Calculated properties

- C₁₂H₁₀CdCl₂N₂O₆ (space group P2₁/c, no. 14): r²SCAN+rVV10 interlayer distance in the bulk crystal 5.35 Å, nearest atom-pair distance across the interlayer gap 1.74 Å
- Cr₂MoO₈ (space group Cm, no. 8): r²SCAN+U+rVV10 interlayer distance in the bulk crystal 4.38 Å, nearest atom-pair distance across the interlayer gap 2.69 Å
- LiZnCl₃ (space group Cmc2₁, no. 36): r²SCAN+rVV10 interlayer distance in the bulk crystal 9.54 Å, nearest atom-pair distance across the interlayer gap 3.73 Å
- Ba₆Pt₂P (space group C2/m, no. 12): r²SCAN+rVV10 interlayer distance in the bulk crystal 7.62 Å, nearest atom-pair distance across the interlayer gap 4.98 Å